Computed values

Q: What does DFT (PBE) give for Cr4HfVC4 (No. 12)?
A: The unit cell volume (Z = 2) is 208.3 Å³ and the volume per atom is 10.42 Å³.

Task: estimate the AM05 result for Sr2TiNbO6 (No. 87).
Answer: unit cell volume (20 atoms) 249.0 Å³

Task: estimate the HISS result for HfCoPt2 (No. 123) (remark: doubtful).
Answer: unit cell volume (Z = 1) 61.23 Å³

Q: What does PET-OMat-S (machine-learned potential) give for Au3Sn3Si (No. 8)?
A: The unit cell volume (14 atoms) is 328.2 Å³ and the volume per atom is 23.45 Å³.

Q: What does r2SCAN meta-GGA give for Hf4Ti2Si3Ge (No. 8)?
A: The unit cell volume is 351.5 Å³ and the number of atoms in the cell is 20.

Q: What does optB86b-vdW give for YCuAu2 (No. 123)?
A: The unit cell volume (4 atoms) is 75.80 Å³.

Q: What does DFT (PBEsol) give for VTaP2 (No. 26)?
A: The unit cell volume is 114.7 Å³ and the number of formula units Z is 2.

Q: What does DFT (PBEsol) give for Hf4B3C (No. 221)?
A: The unit cell volume is 106.4 Å³ and the number of atoms in the cell is 8.

Q: What does PET-OMat-S (machine-learned potential) give for Co2CuAl (No. 123)?
A: The unit cell volume is 45.75 Å³ and the number of formula units Z is 1.

Task: estimate the DFT (PBEsol) result for AlYO3 (P3m1).
Answer: unit cell volume (Z = 1) 59.32 Å³

Q: What does r2SCAN meta-GGA give for PdGa (No. 221)?
A: The unit cell volume is 29.15 Å³, the number of formula units Z is 1 and the volume per atom is 14.57 Å³.

Task: estimate the HSEsol result for scheelite-type HfSiO4 (I41/a).
Answer: unit cell volume (24 atoms) 227.8 Å³

Q: What does r²SCAN+rVV10 give for Ta5Fe (No. 123)?
A: The unit cell volume (Z = 1) is 100.2 Å³.

Task: estimate the r2SCAN meta-GGA result for TlBiO2 (P31).
Answer: unit cell volume 303.0 Å³ and number of atoms in the cell 12

Q: What does DFT (PBE) give for SiC (No. 8)?
A: The unit cell volume (Z = 10) is 216.8 Å³.

Task: estimate the DFT (PBEsol) result for Ta2Al (No. 63).
Answer: unit cell volume 203.2 Å³, number of atoms in the cell 12 and volume per atom 16.93 Å³

Q: What does r2SCAN meta-GGA give for AgIrVO6 (P-31c)?
A: The unit cell volume (Z = 2) is 209.3 Å³.

Task: estimate the HSE06 hybrid DFT result for Ni4AgCu (No. 38) (remark: doubtful).
Answer: unit cell volume 156.6 Å³, number of atoms in the cell 12 and volume per atom 13.05 Å³

Q: What does revPBE+D3 give for orthorhombic alpha-CuSCN?
A: The unit cell volume (32 atoms) is 499.8 Å³.

Task: estimate the DFT (PBE) result for TlBiSeTe (No. 160).
Answer: unit cell volume (hexagonal axes, Z = 3) 403.9 Å³

Q: What does AM05 give for Li4AsH (No. 88)?
A: The unit cell volume (Z = 4) is 359.9 Å³.

Task: estimate the HSE06 hybrid DFT result for Sc2Mo2BC2 (No. 1).
Answer: unit cell volume (Z = 2) 186.0 Å³

Task: estimate the WC result for Cd3Se2Te (P3m1).
Answer: unit cell volume (12 atoms) 364.1 Å³ and volume per atom 30.34 Å³

Task: estimate the DFT (PBEsol) result for RaAgSF (No. 129).
Answer: unit cell volume (Z = 2) 171.3 Å³ and volume per atom 21.41 Å³

Task: estimate the r2SCAN meta-GGA result for Ba2MgGa3Ge4 (No. 115).
Answer: unit cell volume 233.9 Å³ and number of formula units Z 1

Task: estimate the r2SCAN meta-GGA result for Ca4PdAu3Al4Ge4 (No. 160).
Answer: unit cell volume (hexagonal axes) 1025 Å³, number of atoms in the cell 48 and volume per atom 21.35 Å³

Task: estimate the r²SCAN+rVV10 result for Mn3Se2S (No. 63).
Answer: unit cell volume 445.4 Å³ and number of atoms in the cell 24

Q: What does DFT (PBEsol) give for Li3As (Fm-3m)?
A: The unit cell volume (Z = 4) is 228.8 Å³.

Q: What does DFT (PBE) give for EuIrAl4Si2 (P4/mmm)?
A: The unit cell volume is 146.2 Å³ and the number of atoms in the cell is 8.

Q: What does r²SCAN+rVV10 give for Sr3P4 (No. 43)?
A: The unit cell volume (56 atoms) is 1440 Å³ and the volume per atom is 25.72 Å³.

Task: estimate the MACE-MPA-0 (machine-learned potential) result for Ga2Si2O7 (C2/c).
Answer: unit cell volume 502.7 Å³, number of formula units Z 4 and volume per atom 11.43 Å³

Task: estimate the r²SCAN+rVV10 result for KCuUSe3 (No. 63).
Answer: unit cell volume (Z = 4) 624.5 Å³